{"formula": "tetragonal CaAg2SiTe4", "sg": "I-42m, tetragonal", "xc": "r2SCAN", "remark": "signs depend on the cell's orientation", "second-harmonic coefficient (d14) [pm/V]": -60.7}
{"formula": "monoclinic Ag3PdF7", "sg": "Cm, monoclinic", "xc": "r2SCAN", "remark": "signs depend on the cell's orientation", "second-harmonic coefficient (d31) [pm/V]": 93.1, "second-harmonic coefficient (d33) [pm/V]": 76.3, "second-harmonic coefficient (d11) [pm/V]": 68.8, "second-harmonic coefficient (d13) [pm/V]": 32.7, "second-harmonic coefficient (d32) [pm/V]": 12.0, "second-harmonic coefficient (d12) [pm/V]": -5.74}
{"formula": "orthorhombic In3PS3", "sg": "Pmn21, orthorhombic", "xc": "r2SCAN", "remark": "signs depend on the cell's orientation", "second-harmonic coefficient (d31) [pm/V]": 29.2, "second-harmonic coefficient (d32) [pm/V]": -25.7, "second-harmonic coefficient (d33) [pm/V]": 7.68}
{"formula": "tetragonal AgMg2InS4", "sg": "I-42m, tetragonal", "xc": "r2SCAN", "remark": "signs depend on the cell's orientation", "second-harmonic coefficient (d14) [pm/V]": -4.49}